Computed values

SrAg₂GeSeS₃ in No. 1 by r²SCAN+SOC (remark: The undoped crystal's own electrons and holes change the coefficient by 10 μV/K or more up to 10¹⁸ per cm³ at 900 K, and the second set's often at heavier doping and lower temperature too. Those values hang on the gap, and on giving electrons and holes the same relaxation time. r2SCAN usually makes a gap too narrow. HSE06 gives these bands a gap of 1.25 eV) => undoped conductivity over relaxation time (600 K) 0.0026 ×10¹⁸ per Ω m s, undoped conductivity over relaxation time (900 K) 0.050 ×10¹⁸ per Ω m s